| compound | symmetry | case | theory | Δz of surface Na (positive away from the slab center) [Å] |
|---|---|---|---|---|
| (101)-oriented tetragonal KNaGdNbO5 surface | P4/nmm, No. 129 | a half-occupied layer of Na termination above 2 O | DFT-r2SCAN | -0.17 |